DFT results

[MACE-MPA-0 (machine-learned potential)] MgSrO2 (space group Cmcm, No. 63): volume of the unit cell (16 atoms) = 229.8 Å³
[DFT-PBEsol] Zn2Hg2MgS5 (space group Imm2, No. 44): volume of the unit cell = 443.8 Å³, number of atoms in the cell = 20
[DFT-r2SCAN] MgLi2SiTe3Se (space group Pna2_1, No. 33): volume of the unit cell = 942.7 Å³, number of atoms in the cell = 32
[PET-OMat-S (machine-learned potential)] FeNi2 (space group I4/mmm): volume of the unit cell (Z = 2) = 66.20 Å³
[revPBE] Eu2W3O12 (space group C2/c): volume of the unit cell = 1038 Å³, number of atoms in the cell = 68
[PET-OMat-S (machine-learned potential)] Sn2NCl (space group P-4m2, No. 115): volume of the unit cell = 88.78 Å³, number of atoms in the cell = 4
[r²SCAN+D3(BJ)-ATM] CaSr3Br8 (space group I4/mmm, No. 139): volume of the unit cell = 777.9 Å³, number of formula units Z = 2
[DFT-PBEsol] rocksalt scandium monosulfide: volume of the unit cell = 136.8 Å³, number of formula units Z = 4
[r²SCAN+rVV10] V3S2 (space group I4/mmm): volume of the unit cell (Z = 2) = 146.0 Å³, volume per atom = 14.60 Å³
[rev-vdW-DF2] Cs2Cd3Te4 (space group Ibam): volume of the unit cell = 1374 Å³, number of formula units Z = 4, volume per atom = 38.17 Å³
[DFT-HSE06] CuFe4Ta5 (space group P4/mmm, No. 123) (remark: doubtful): volume of the unit cell (Z = 1) = 150.4 Å³
[DFT-r2SCAN] CsMnFeO6 (space group P-31c) (remark: not the ground state): volume of the unit cell = 275.2 Å³, number of atoms in the cell = 18, volume per atom = 15.29 Å³
[B3LYP] BaHo2CuO5 (space group Pnma): volume of the unit cell = 502.9 Å³, number of atoms in the cell = 36
[SevenNet-l3i5 (machine-learned potential)] AlCuHf (space group P-6m2, No. 187): volume of the unit cell = 49.77 Å³, number of formula units Z = 1
[DFT-HSE06] Sr2Hf3O8 (space group C2/m): volume of the unit cell (26 atoms) = 394.9 Å³, volume per atom = 15.19 Å³
[r²SCAN+rVV10] ZrI4 (zirconium tetraiodide) (space group C2/c, No. 15): volume of the unit cell = 1629 Å³, number of atoms in the cell = 40
[DFT-r2SCAN] In2AgNi2Pd (space group Cmmm, No. 65): volume of the unit cell (12 atoms) = 214.3 Å³, volume per atom = 17.86 Å³
[DFT-r2SCAN] SnBaS3 (space group Imma, No. 74): volume of the unit cell (Z = 4) = 509.4 Å³
[DFT-PBEsol] Nb2TaN3 (space group R32, No. 155): volume of the unit cell (hexagonal axes, Z = 3) = 191.6 Å³, volume per atom = 10.65 Å³
[DFT-PBEsol] Ru5Re3 (space group Pmm2, No. 25): volume of the unit cell = 110.3 Å³, number of atoms in the cell = 8
[DFT-PBE] TiSi2 (titanium disilicide) (space group Fm-3m, No. 225): volume of the unit cell (12 atoms) = 212.1 Å³
[DFT-PBE] ZnFeSb4 (space group P2_1/c, No. 14): volume of the unit cell (Z = 4) = 741.6 Å³
[DFT-HSE06] Pt3ZrSc2 (space group Immm, No. 71): volume of the unit cell = 224.7 Å³, number of formula units Z = 2, volume per atom = 18.72 Å³
[DFT-PBEsol] LiNaTe (space group P-62m, No. 189): volume of the unit cell (Z = 3) = 216.0 Å³, volume per atom = 24.00 Å³